Hf2S2SeTe in P3m1 by vdW-DF → unit cell volume 164.5 Å³, number of formula units Z 1
C15H12N2OS in P-1 by r2SCAN+rVV10 → unit cell volume 600.2 Å³, number of formula units Z 2
orthorhombic Na₂POF₅ in Imm2 by DFT (r2SCAN) → unit cell volume (18 atoms) 260.7 Å³
NbAlC in P4/nmm by SevenNet-0 (machine-learned potential) → unit cell volume (6 atoms) 77.47 Å³
hexagonal FeCl₃ (ferric chloride) in P6₃/mcm by r2SCAN+rVV10 → unit cell volume 188.1 Å³, number of formula units Z 2
Zr3Pd2Zn9 in Immm by DFT (r2SCAN) → unit cell volume (28 atoms) 444.9 Å³, volume per atom 15.89 Å³
Cr3Hf4 in I4/mmm by DFT (PBEsol) → unit cell volume 233.4 Å³, number of atoms in the cell 14, volume per atom 16.67 Å³
Bi3RuO7 in C2221 by r2SCAN+rVV10 → unit cell volume (44 atoms) 619.1 Å³
InGa3Sb4 in R3m by MACE-MPA-0 (machine-learned potential) → unit cell volume (hexagonal axes) 752.8 Å³, number of formula units Z 3
KSnP in R3m by r2SCAN+rVV10 → unit cell volume (hexagonal axes) 261.9 Å³, number of atoms in the cell 9
SrAu2AgZn2 in P-3m1 by optB88-vdW → unit cell volume 127.1 Å³, number of atoms in the cell 6
tetragonal Hf₂CoIrBi₂ in I4̄2d by r2SCAN+rVV10 → unit cell volume (Z = 4) 493.4 Å³, volume per atom 20.56 Å³
orthorhombic Y₆MgFe₂ in Immm by DFT (r2SCAN) → unit cell volume 967.3 Å³, number of formula units Z 4, volume per atom 26.87 Å³
cubic Y₆InBiO₂ in Fm3̄m by HSE12s → unit cell volume 872.1 Å³, number of formula units Z 4
tetragonal Zr₅CrSb₉ in P4/n by DFT (PBE) → unit cell volume (30 atoms) 714.6 Å³
hexagonal NiSe in P63/mmc by DFT (PBEsol) → unit cell volume 59.02 Å³, number of formula units Z 2
tetragonal Mg₃Zr₂Ru in P4/mmm by DFT (r2SCAN) → unit cell volume (6 atoms) 124.4 Å³
tetragonal In₅PAs₄ in I4̄m2 by PET-OMat-S (machine-learned potential) → unit cell volume (20 atoms) 580.1 Å³
rhombohedral YNi₂TaO₆ in R3 by DFT (PBEsol) → unit cell volume (hexagonal axes) 333.6 Å³, number of formula units Z 3
monoclinic C₂H₆Hg in P2₁/c by rVV10 → unit cell volume (Z = 4) 381.7 Å³, volume per atom 10.60 Å³
ReAg in Cmmm by PET-OMat-S (machine-learned potential) → unit cell volume 65.28 Å³, number of formula units Z 2, volume per atom 16.32 Å³
face-centered cubic palladium by WC → unit cell volume 58.23 Å³, number of atoms in the cell 4
rhombohedral SrNiBr₆ in R3̄m by DFT (PBEsol) → unit cell volume (hexagonal axes) 675.1 Å³, number of atoms in the cell 24
orthorhombic HgBr₂ (mercuric bromide) in Cmc2₁ by rev-vdW-DF2 → unit cell volume (Z = 4) 391.4 Å³
6H-B phase of Ba₃NiSb₂O₉ by revPBE+D3 → unit cell volume 423.0 Å³, number of atoms in the cell 30
tetragonal YVS₄ in I4₁/a by DFT (r2SCAN) → unit cell volume (Z = 4) 522.5 Å³
Au in P-3 by DFT (r2SCAN) → unit cell volume (9 atoms) 158.6 Å³
α-gallium by DFT (PBE) → unit cell volume 162.4 Å³, number of atoms in the cell 8, volume per atom 20.30 Å³
La3LuS4 in Cmmm by PET-OMAD-S (machine-learned potential) → unit cell volume 367.2 Å³, number of formula units Z 2, volume per atom 22.95 Å³
tetragonal NiAg₂In in I4/mmm by optB86b-vdW → unit cell volume 130.9 Å³, number of atoms in the cell 8
tetragonal Na₂Ti₂As₂O in I4/mmm by DFT (r2SCAN) → unit cell volume (Z = 2) 251.6 Å³
Ba5Sb2P in C2/c by r2SCAN+rVV10 → unit cell volume 1358 Å³, number of formula units Z 4